Simulation summary

Within PBEsol, ScTi3 (Cmcm) is found to have a wavenumber of the lowest-lying optical phonon at the Brillouin zone centre (negative if imaginary) of 106.2 1/cm, an electron-phonon coupling constant λ of 0.363 and a conduction-electron mean free path at 300 K of 3.903 nm. orthorhombic Ca2CuO3 (Immm, No. 71) (biaxial ε∥ = -1%, (100) plane) was studied in CHGNet 0.3.0 (machine-learned potential), where its wavenumber of the lowest-lying optical phonon at the Brillouin zone centre (negative if imaginary) equals 110.0 1/cm. Within PET-OMat-S (machine-learned potential), AgCu2Br4 (I-4) is found to have a wavenumber of the lowest-lying optical phonon at the Brillouin zone centre (negative if imaginary) of 35.38 1/cm. tetragonal SrCu2Te2 (I4/mmm, No. 139) (uniaxially strained by -1.2% along [100]) was studied in rev-vdW-DF2, where its wavenumber of the lowest-lying optical phonon at the Brillouin zone centre (negative if imaginary) equals -73.56 1/cm. KHg2InSe4 (I222) (+1.5% shear strain between [100] and [010]) was studied in PBEsol, where its wavenumber of the lowest-lying optical phonon at the Brillouin zone centre (negative if imaginary) equals 34.13 1/cm, its direction-averaged optical dielectric constant equals 7.014 and its n_avg (long-wavelength limit, mean over directions) equals 2.648. rhombohedral LaBiFeAlO6 (R3, No. 146) was studied in r2SCAN (remark: not the ground state), where its wavenumber of the lowest-lying optical phonon at the Brillouin zone centre (negative if imaginary) equals 88.37 1/cm. trigonal In2AlN2P (P3m1, No. 156) was studied in r2SCAN, where its wavenumber of the lowest-lying optical phonon at the Brillouin zone centre (negative if imaginary) equals 36.44 1/cm. Within PBEsol, tetragonal Zn5Al2S8 (I-4m2, No. 119) is found to have a wavenumber of the lowest-lying optical phonon at the Brillouin zone centre (negative if imaginary) of 63.71 1/cm, a direction-averaged optical dielectric constant of 5.781, an average κL at 300 K of 11.16 W/(m K), a basal-plane (⊥ c) lattice thermal conductivity at T = 300 K of 10.85 W/(m K), a c-axis lattice thermal conductivity at 300 K of 11.77 W/(m K) and a direction-averaged lattice contribution to the thermal conductivity at 300 K with every element isotopically pure of 11.54 W/(m K). Pb6S3SeTe2 (C2/m) (+5.4% shear strain between [010] and [100]) was studied in PBEsol, where its wavenumber of the lowest-lying optical phonon at the Brillouin zone centre (negative if imaginary) equals -36.14 1/cm. Within r2SCAN, monoclinic Ag2Sc2S3Se (C2, No. 5) (biaxial ε∥ = -1%, (001) plane) is found to have a wavenumber of the lowest-lying optical phonon at the Brillouin zone centre (negative if imaginary) of 23.08 1/cm, a direction-averaged optical dielectric constant of 6.063 and a n_avg (long-wavelength limit, mean over directions) of 2.462. Within rVV10, SnGe3S2Se6 (Pm) is found to have a wavenumber of the lowest-lying optical phonon at the Brillouin zone centre (negative if imaginary) of 23.72 1/cm. tetragonal LaOBr (P4/nmm, No. 129) (at 1.5 GPa) was studied in optB88-vdW, where its wavenumber of the lowest-lying optical phonon at the Brillouin zone centre (negative if imaginary) equals 98.91 1/cm.